AsS in Pbcn, P_S defect, Wyckoff 8d, x = 0.12, y = 0.07, z = 0.67
functional: r²SCAN+rVV10 with HSE06 band edges
remark: further charges may be stable
(+1/-1) charge transition level above the VBM: 0.11 eV
(+1/-1) charge transition level below the CBM: 1.10 eV

Cu2Rb2S4Ti in P42/mcm, Vac_Ti defect
functional: DFT-HSE06
(-1/-2) charge transition level above the VBM: 1.69 eV
(-1/-2) charge transition level below the CBM: 0.95 eV
(-2/-3) charge transition level above the VBM: 2.42 eV

ILi2O6Sc in R3, Cr_Sc defect
functional: DD-RSH-CAM
(0/-3) charge transition level above the VBM: 5.61 eV
(0/-3) charge transition level below the CBM: 0.91 eV

B4Ba2Se13 in P21/c, H_i defect
functional: r²SCAN with HSE06 band edges
remark: further charges may be stable
(+1/-1) charge transition level above the VBM: 0.82 eV
(+1/-1) charge transition level below the CBM: 1.42 eV

CsDyS4 in P4/nbm, interstitial H
functional: DFT-HSE06
remark: 4f levels left out
(+1/-1) charge transition level above the VBM: 0.43 eV
(+1/-1) charge transition level below the CBM: 1.56 eV

Aurivillius-phase Bi2CaO9Ta2 in Cmc21, Vac_Ta defect
functional: DD-RSH-CAM
(+3/+2) charge transition level above the VBM: 0.44 eV
(+3/+2) charge transition level below the CBM: 4.56 eV
(0/-1) charge transition level above the VBM: 1.60 eV
(0/-1) charge transition level below the CBM: 3.40 eV
(-1/-2) charge transition level above the VBM: 2.31 eV
(-1/-2) charge transition level below the CBM: 2.69 eV

B1 AlN, H_i defect
functional: DFT-HSE06
(+1/-1) charge transition level above the VBM: 4.08 eV
(+1/-1) charge transition level below the CBM: 1.97 eV

CN4Si2 in Aea2, Cr_C defect
functional: DFT-HSE06
(-1/-2) charge transition level above the VBM: 3.99 eV
(-1/-2) charge transition level below the CBM: 1.80 eV
(-2/-3) charge transition level above the VBM: 5.64 eV
(-2/-3) charge transition level below the CBM: 0.15 eV
(-3/-4) charge transition level above the VBM: 5.70 eV
(-3/-4) charge transition level below the CBM: 0.09 eV

O8Sr2Zr3 in C2/m, Pr_Sr defect
functional: r²SCAN with HSE06 band edges
remark: further charges may be stable; 4f levels left out
(+1/0) charge transition level above the VBM: 4.87 eV
(+1/0) charge transition level below the CBM: 0.64 eV

Ga4Sb2SeSn in I-42m, F_Se defect
functional: r²SCAN+rVV10 with HSE06 band edges
remark: further charges may be stable
(+1/-1) charge transition level above the VBM: 0.05 eV
(+1/-1) charge transition level below the CBM: 0.62 eV

a-Sc2O3, Al_i defect, mean value for the sites sampled
functional: DFT-HSE06
remark: this method failed its lab check; a learned potential made the glass
(+3/+2) charge transition level above the VBM: 4.60 eV
(+3/+2) charge transition level below the CBM: 0.85 eV
(+2/+1) charge transition level above the VBM: 3.96 eV
(+2/+1) charge transition level below the CBM: 1.49 eV
(+3/+1) charge transition level above the VBM: 4.28 eV
(+3/+1) charge transition level below the CBM: 1.17 eV

3R-MoTe2, Mo_Te defect, site 3a: 0 0 0.42
functional: r²SCAN+rVV10 with HSE06 band edges
remark: further charges may be stable
(+2/+1) charge transition level above the VBM: 0.20 eV
(+2/+1) charge transition level below the CBM: 1.04 eV
(+1/0) charge transition level above the VBM: 0.37 eV
(+1/0) charge transition level below the CBM: 0.88 eV
(0/-1) charge transition level above the VBM: 0.76 eV
(0/-1) charge transition level below the CBM: 0.49 eV

ordered Mg0.5Cd0.5SnAs2 in I-4, H_i defect
functional: r²SCAN+rVV10 with HSE06 band edges
(+1/0) charge transition level above the VBM: 0.83 eV
(+1/0) charge transition level below the CBM: 0.01 eV

CaNb2O4 in Pbcm, S_O defect, 4d position, fractional coordinates 0.49, 0.64, 0.25
functional: DFT-HSE06
(0/-1) charge transition level above the VBM: 1.88 eV
(0/-1) charge transition level below the CBM: 0.20 eV

BaO9TeW2 in P21, Sb_Te defect
functional: r²SCAN with HSE06 band edges
remark: further charges may be stable
(+1/-1) charge transition level above the VBM: 1.72 eV
(+1/-1) charge transition level below the CBM: 2.89 eV

carlfriesite (CaO8Te3), S_O defect, 8f site, fractional coordinates 0.1, 0.24, 0.12
functional: r²SCAN with HSE06 band edges
remark: further charges may be stable
(+4/0) charge transition level above the VBM: 1.39 eV
(+4/0) charge transition level below the CBM: 2.30 eV